DFT results

We ran Boltzmann equation in the hybrid HSE06 on beta-Si3N4 (P63/m) (temperature: 300, grain: 1) and found that its mean phonon thermal conductivity at room temperature from Boltzmann transport with the HSE06 hybrid functional is 200.33 W/(m K), its κL along the lowest-κ direction at room temperature (HSE06, BTE) is 137.87 W/(m K), its ratio of largest to smallest principal lattice thermal conductivity at room temperature from the phonon Boltzmann equation at the HSE06 level is 2.36, its average phonon linewidth-to-frequency ratio at room temperature from the Boltzmann transport equation with HSE06 is 0.17 %, its off-diagonal share of the lattice thermal conductivity at room temperature in an HSE06 BTE calculation is 0.10 % and its direction-averaged κL for 1 nm grains at room temperature from the HSE06 phonon BTE is 2.72 W/(m K). Experimentally, it has a thermal conductivity of 0.3 W/(cm K) (β, ceramic, 298 K, hot-pressed).
When cubic ScHfIrCo (F-43m) (-1% (110) biaxial strain) is calculated with MS-PBEl, the average DOS within approximately ±0.2 eV of the Fermi level is 0.327 states/eV per atom, the mean Fermi velocity ⟨vF⟩ is 4.898 10⁵ m/s, the spin polarisation near the Fermi level is 64.16 % and the highest spin magnetic moment among all atomic sites is 1.382 μ_B.
We ran r²SCAN+rVV10 with HSE06 band edges on interstitial H in Ag2InGaTe4 (I-4) (in the growth that favours it most) and found that its formation energy at the VBM for charge state +1 is 1.20 eV and its formation energy at the VBM for charge state -1 is 2.49 eV.
We ran r²SCAN+U on orthorhombic Sr₂UO₄ (Pbam) and found that its average net Bader charge per Sr atom is 1.57 e, its average net Bader charge per U atom is 2.49 e and its average net Bader charge per O atom is -1.41 e.
When tetragonal TiMnAu₄ (P4/mmm) is calculated with r²SCAN, the maximum ρλ over the transport axes is 20.7 ×10⁻¹⁶ Ω m² and the degree of spin polarization of the current is 72 %.
We ran r²SCAN+rVV10 on hexagonal Th₅Bi₃ (P6₃/mcm) and found that its mean atomic volume is 32 Å³/atom.
We ran HSE06 + SOC on the InₓGa₁₋ₓAs (x = 0.875)/In₀.₅Al₀.₅As₀.₆₈₇₅Sb₀.₃₁₂₅ interface (substrate: In₀.₆₂₅Al₀.₃₇₅As(001)) and found that its conduction band discontinuity ΔEc (positive if higher in In₀.₅Al₀.₅As₀.₆₈₇₅Sb₀.₃₁₂₅) is 0.771 eV, its valence band discontinuity ΔEv (positive if higher in In₀.₈₇₅Ga₀.₁₂₅As) is -0.0897 eV, its theoretical Eg(In₀.₈₇₅Ga₀.₁₂₅As) is 0.362 eV and its theoretical Eg(In₀.₅Al₀.₅As₀.₆₈₇₅Sb₀.₃₁₂₅) is 1.04 eV.
When orthorhombic OsSi₂ (Cmce) is calculated with r²SCAN, the bulk modulus is 219 GPa.
When ZnIn2SeS3 (P2/m) is calculated with r²SCAN, the magnetization M is 0.0 μ_B/atom.
We ran r²SCAN on the (11-23) face of rhombohedral Cd(NH₃)F₂ (R3m) and found that its specific surface energy is 0.3 J/m^2.
We ran r²SCAN on rhombohedral CaGeO₃ (R-3) and found that its DOS effective mass md* of the conduction band is 0.43 m_e, its 300 K effective density of conduction-band states NC is 7.1e+18 per cm³, its energy offset of the second conduction band from the first is 2.45 eV, its hole effective mass mh* is 3.5 m_e, its hole DOS mass mdh is 16 m_e and its NV (300 K) is 1.6e+21 per cm³.
We ran r²SCAN+U shifted to the HSE06 gap on InTiF5 (Immm) and found that its theoretical blueshift of the absorption onset from the bandgap is 0.64 eV, its direct optical absorption onset E_onset at 10 μm⁻¹ is 3.20 eV, its direct contribution to the absorption coefficient at 589 nm is 0.00 per μm and its ideal solar cell efficiency for a 0.5 μm thick absorber with direct absorption only is 3.0 %.